Computed values

| formula | space group | method | result |
|---|---|---|---|
| CuSbSn | F-43m | PET-OMAD-S (machine-learned potential) | lowest optical phonon frequency at Γ (imaginary shown as negative) 98.14 cm-1; directionally averaged linear coefficient of thermal expansion (CTE) at 300 K 13.69 ×10⁻⁶ K⁻¹; average Grüneisen parameter at 300 K 1.653; isobaric heat capacity at 300 K 74.88 J/(mol K); absolute entropy at 298.15 K 139.74 J/(mol K) |
| TaNbCrMn | F-43m | r²SCAN | energy above the hull (EAH) 104 meV atom⁻¹; E_coh 5.24 eV atom⁻¹; electronic DOS g(EF) 0.52 per eV per atom; γ_band 4.84 mJ/(mol K²); ρ_calc 10.92 g/cm3; heat of formation with spin-orbit effects included 0.033 eV atom⁻¹ |
| ZrInNiSe3 | Cmcm | r²SCAN | energy above the hull (EAH) 90 meV atom⁻¹; E_coh 4.31 eV atom⁻¹; electronic DOS g(EF) 0.35 per eV per atom; γ_band 4.92 mJ/(mol K²); ρ_calc 6.12 g/cm3 |
| CuYOTe | P4/nmm | r²SCAN | S_vib(50 K) 20.4 J/(mol K); S_vib(100 K) 53.6 J/(mol K); S_vib(200 K) 103.2 J/(mol K); S_vib(298 K) 138.0 J/(mol K); S_vib(600 K) 204.0 J/(mol K); S_vib(1000 K) 254.0 J/(mol K) |